With DFT (LDA), we obtain for NaCuF$_2$ (P4/mmm) a conventional cell volume (4 atoms) of 43.86 Å³.